According to r²SCAN, tetragonal Pt4Ni4Mn (I4/mmm) has an interband ε2 (3 eV) of 15 and an interband ε2 (5 eV) of 5.7.